intermetallic VCr (Pm-3m)
functional: revTPSS
conventional cell volume (2 atoms): 24.06 Å³

sodium tantalum nitride (Na5Ta12N20) (C2/m)
functional: r2SCAN
conventional cell volume (74 atoms): 880.6 Å³

Mg2PdO3 (Immm)
functional: SevenNet-0 (machine-learned potential)
conventional cell volume: 125.3 Å³
number of atoms in the cell: 12

intermetallic Ti3Cu4 (I4/mmm)
functional: HSE06
conventional cell volume: 194.4 Å³
number of formula units Z: 2